cubic Al<sub>4</sub>SrY [F-43m] | HSE12s+SOC | density of states within about 0.2 eV of the Fermi level: 0.477 states/eV per atom
rhombohedral AlPt<sub>2</sub>Y (11-20) surface [R-3m], 8.7 Å film | HSE06 | density of states within about 0.2 eV of the Fermi level: 0.463 states/eV per atom
Au2Pb5 [R-3m] | MS1 | density of states within about 0.2 eV of the Fermi level: 0.511 states/eV per atom
InZn2Ni [P6_3/mmc, No. 194] | OFR2 | density of states within about 0.2 eV of the Fermi level: 0.285 states/eV per atom
cubic CoGaRe<sub>2</sub> [F-43m], on the lattice of Mn2CoGa | PBEsol | density of states within about 0.2 eV of the Fermi level: 0.608 states/eV per atom | mean Fermi velocity: 3.070 10⁵ m/s | spin polarisation near the Fermi level: 4.87 % | largest spin moment on one atom: 1.032 μB
orthorhombic ReRh<sub>2</sub> [Cmcm], at 5 GPa | r2SCAN | density of states within about 0.2 eV of the Fermi level: 0.591 states/eV per atom
orthorhombic CoGeZr (010) surface [Pnma], 3.9 Å film | r2SCAN | density of states within about 0.2 eV of the Fermi level: 0.922 states/eV per atom
cubic AlCaCl<sub>6</sub> [Fm-3m] | LDA | density of states within about 0.2 eV of the Fermi level: 0.903 states/eV per atom
Mg4ZnGa [P4/mmm], -1.5% uniaxial strain along [100] | optB88-vdW | density of states within about 0.2 eV of the Fermi level: 0.386 states/eV per atom
2H-tantalum(IV) sulfide | r2SCAN | density of states within about 0.2 eV of the Fermi level: 0.766 states/eV per atom
monoclinic Ag<sub>2</sub>GaZn<sub>8</sub> (100) surface [C2/m], 13.4 Å film | r2SCAN | density of states within about 0.2 eV of the Fermi level: 0.289 states/eV per atom
orthorhombic PtTe [Cmcm] | PBEsol | density of states within about 0.2 eV of the Fermi level: 0.427 states/eV per atom | mean Fermi velocity: 7.798 10⁵ m/s | Drude plasma energy (mean over directions): 6.172 eV | resistivity times mean free path, ρλ (mean over directions): 12.00 10⁻¹⁶ Ω m²
tetragonal MnPt<sub>2</sub>Ti [I4/mmm] | LDA | density of states within about 0.2 eV of the Fermi level: 0.802 states/eV per atom | mean Fermi velocity: 3.349 10⁵ m/s | spin polarisation near the Fermi level: -44.52 % | largest spin moment on one atom: 3.212 μB
tetragonal Mg<sub>2</sub>Nb<sub>2</sub>Zr [I4/mmm], on the lattice of Mg2Hf2Zr | HSE06 | density of states within about 0.2 eV of the Fermi level: 0.960 states/eV per atom
CeTeF [P63/mmc] | r2SCAN | density of states within about 0.2 eV of the Fermi level: 1.826 states/eV per atom | spin polarisation near the Fermi level: 100 % | largest spin moment on one atom: 0.987 μB
orthorhombic Cd<sub>2</sub>Ni<sub>3</sub>Pt<sub>3</sub> [Pmmm], no spin | TASK | density of states within about 0.2 eV of the Fermi level: 1.146 states/eV per atom
IrPt [R-3m], (10-11) surface, 4.7 Å film | r2SCAN | density of states within about 0.2 eV of the Fermi level: 1.329 states/eV per atom
CrB-type yttrium monosilicide | HSE06 | density of states within about 0.2 eV of the Fermi level: 0.413 states/eV per atom | mean Fermi velocity: 5.699 10⁵ m/s
TiMoRuPt [Ama2] | rev-vdW-DF2 | density of states within about 0.2 eV of the Fermi level: 0.992 states/eV per atom
monoclinic AuPd<sub>4</sub>Sn [C2/m], +1.5% uniaxial strain along [001], other dimensions held | r2SCAN+SOC | density of states within about 0.2 eV of the Fermi level: 0.385 states/eV per atom | energy relative to the unstrained cell: 2.263 meV/atom | uniaxial stress, positive in tension: 2.925 GPa
trigonal Cu<sub>2</sub>Ni [P-3m1], +0.75% uniaxial strain along [11-20] | OFR2 | density of states within about 0.2 eV of the Fermi level: 0.589 states/eV per atom | mean Fermi velocity: 4.799 10⁵ m/s | energy relative to the unstrained cell: 0.406 meV/atom | uniaxial stress, positive in tension: 1.608 GPa
hexagonal PPbZr<sub>2</sub> [P6<sub>3</sub>/mmc] | LAK | density of states within about 0.2 eV of the Fermi level: 0.704 states/eV per atom
MoSi2-type AlAu<sub>2</sub>, +3% biaxial strain in the (110) plane | r2SCAN+SOC | density of states within about 0.2 eV of the Fermi level: 0.215 states/eV per atom | mean Fermi velocity: 12.13 10⁵ m/s | mean in-plane stress, positive in tension: 3.703 GPa
tetragonal As<sub>2</sub>Co<sub>2</sub>Sr [I4/mmm] | WC | density of states within about 0.2 eV of the Fermi level: 0.628 states/eV per atom | spin polarisation near the Fermi level: 19.60 % | largest spin moment on one atom: 0.534 μB